First-principles data

Within r2SCAN+rVV10 with HSE06 band edges, orthorhombic CsCuO(100)/HfO<sub>2</sub>(001) (Pbca) is found to have a valence offset (film less substrate) of 2.84 eV and a conduction offset (film less substrate) of -0.977 eV.
Fm-3m BaO(100) on Fdd2 Sr3As4(110) was studied in r2SCAN+rVV10 with HSE06 band edges, where its valence offset (film less substrate) equals -1.75 eV and its conduction offset (film less substrate) equals 0.344 eV.
Fm-3m NiO(100) on R-3m CuAlO2(01-12) was studied in r2SCAN+rVV10 with HSE06 band edges, where its valence offset (film less substrate) equals -1.18 eV and its conduction offset (film less substrate) equals -0.05 eV.
cubic GaSb(110)/rhombohedral GeTe(11-20), coincidence cell 2 was studied in r2SCAN+rVV10 with HSE06 band edges, where its valence offset (film less substrate) equals -0.0469 eV and its conduction offset (film less substrate) equals -0.138 eV.